## RbZnAs in P63/mmc
r²SCAN results
unit cell volume: 170.0 Å³
number of formula units Z: 2

## Na2O2 in P6/m
r²SCAN+rVV10 results
unit cell volume (12 atoms): 173.9 Å³
volume per atom: 14.49 Å³

## TaNbWC3 in Imm2
GGA-PBEsol results
unit-cell volume (Z = 2): 128.7 Å³
volume per atom: 10.72 Å³

## Ru4SnSi3 in R3
rSCAN results
cell volume (hexagonal axes, 24 atoms): 340.3 Å³
volume per atom: 14.18 Å³

## MoCuAl in P4/nmm
r²SCAN+SOC results
unit cell volume (Z = 2): 84.14 Å³

## NbSiO4 in I41/amd
r²SCAN results
volume of the unit cell: 256.3 Å³
number of atoms in the cell: 24
volume per atom: 10.68 Å³

## C6H4BrNO in P21
HSE06+D3 results
remark: doubtful: it relaxed to a cell whose proportions differ from the given one's by over 8%
cell volume V: 330.1 Å³
number of atoms in the cell: 26

## TlGaTe2 in I4/mcm
rVV10 results
volume of the unit cell: 516.8 Å³
number of atoms in the cell: 16

## Sb2AlP2As in I4/mmm
PET-OMAD-S (machine-learned potential) results
volume of the unit cell (Z = 2): 244.9 Å³
volume per atom: 20.40 Å³

## Sr4Al2O6(O2) in P21/c
r²SCAN results
volume of the conventional unit cell: 412.7 Å³
number of atoms in the cell: 28
volume per atom: 14.74 Å³

## ScGa2AlO6 in R3
GGA-PBE results
unit-cell volume (hexagonal axes): 307.3 Å³
number of atoms in the cell: 30

## Ni2InGaO5 in C2/m
r²SCAN+U results
volume of the conventional unit cell: 787.7 Å³
number of atoms in the cell: 72